1. La3ScO6 [P3m1, trigonal]: MACE-MPA-0 (machine-learned potential) unit cell volume (10 atoms) 152.8 Å³
2. BiSbS3 [Immm, orthorhombic]: DFT-PBE unit cell volume (20 atoms) 514.4 Å³
3. In3SBr7 [P3m1, trigonal]: r²SCAN+rVV10 unit cell volume 319.7 Å³, number of atoms in the cell 11
4. V4Mo3 [R-3m, rhombohedral]: PET-OMAD-S (machine-learned potential) unit cell volume (hexagonal axes) 291.6 Å³, number of formula units Z 3
5. ordered HgBe2S1.5Se1.5 [P3m1, trigonal]: DFT-PBEsol unit cell volume (12 atoms) 226.6 Å³
6. ordered Sc0.25In0.5Al0.25N [P4/mmm, tetragonal]: DFT-PBEsol unit cell volume 91.00 Å³, number of atoms in the cell 8
7. Al6Se3S2 [R-3m, rhombohedral]: PET-OMat-S (machine-learned potential) unit cell volume (hexagonal axes) 700.4 Å³, number of atoms in the cell 33, volume per atom 21.23 Å³
8. SbScSeSTe [Cm, monoclinic]: SevenNet-l3i5+D3(BJ) (machine-learned potential) unit cell volume 517.6 Å³, number of formula units Z 4
9. sillenite-type bismuth silicon oxide: HSE06+D3 unit cell volume 997.3 Å³, number of atoms in the cell 66
10. GaAl5P4Sb2 [Cm]: optPBE-vdW unit cell volume 574.9 Å³, number of formula units Z 2, volume per atom 23.95 Å³
11. SrHfP2 [R-3m]: mBEEF unit cell volume (hexagonal axes) 272.0 Å³, number of atoms in the cell 12, volume per atom 22.67 Å³
12. NaCeP2Se6 [P21/c]: PBE+D3 unit cell volume 979.2 Å³, number of formula units Z 4
13. FeGa2F9 [P-3m1, trigonal]: r²SCAN+U unit cell volume (Z = 1) 163.9 Å³, volume per atom 13.66 Å³
14. YAgO3 [R-3c, rhombohedral]: DFT-PBEsol unit cell volume (hexagonal axes) 369.3 Å³, number of formula units Z 6
15. RbNaMg2P2 [P4mm, tetragonal]: DFT-r2SCAN unit cell volume 151.2 Å³, number of formula units Z 1
16. Pb4Al2O7 [P-3]: vdW-DF-cx unit cell volume 224.4 Å³, number of formula units Z 1